Formula  Space group  Theory  Result
MgSb2O6 (001) on top of SnSe2 (0001)  -  r²SCAN+rVV10  work of separation 0.391 J/m²; shortest distance across 3.08 Å; interface dipole 0.739 eV
NiCrO4  Cmcm, #63  r²SCAN+U  mean phonon frequency (Ni) 214 cm-1; mean phonon frequency (Cr) 451 cm-1; mean phonon frequency (O) 463 cm-1